Computed values

When C6H11NO2 in Pna2_1 (6 GPa) is calculated with r2SCAN+D3(BJ), the CBM effective mass is 1.85 m_e.
We ran r2SCAN+rVV10 on Rb2LiYbCl6 in Fm-3m and found that its CBM effective mass is 30.00 m_e.
We ran r2SCAN meta-GGA on Zn2CdMg2S5 in I-4m2 and found that its CBM effective mass is 0.24 m_e.
We ran HSE06 hybrid DFT on Cd2HgMgSe4 in P222_1 (superlattice with 2/2 periodicity) and found that its CBM effective mass is 0.12 m_e.
When α-Zr2O9P2 in C2/m is calculated with r2SCAN meta-GGA, the CBM effective mass is 2.00 m_e.
We ran r2SCAN meta-GGA on KAgZrS3 in P21/m and found that its CBM effective mass is 1.00 m_e.
When LiLa2AuO2Te2 in P-4m2 is calculated with MS-B86bl (remark: doubtful), the CBM effective mass is 2.74 m_e.
We ran r2SCAN+rVV10, without spin-orbit coupling, over all directions on KAgGaAlO4 in P21 and found that its CBM effective mass is 0.42 m_e.